Computed values

evGW0 from r2SCAN predicts that monoclinic ordered Ge₀.₇₅Si₀.₂₅O₂ (P2₁/c, No. 14) has a minimum direct band gap (evGW0) of 5.52 eV. evGW0 from r2SCAN gives ZnInSbTe (Cc) a minimum direct band gap (evGW0) of 1.19 eV.